Computed values

With r2SCAN, we obtain for Pd12SnBi3 in No. 123 a smallest palladium–palladium separation d_min of 2.81 Å, a Pd–Sn nearest-neighbor distance of 2.81 Å and a Pd–Bi nearest-neighbor distance of 2.89 Å.

With r2SCAN+U, we obtain for Fe3Al2Si3O12 in No. 9 a Si–O nearest-neighbor distance of 1.63 Å, an Al–O nearest-neighbor distance of 1.88 Å and a Fe–O nearest-neighbor distance of 2.19 Å.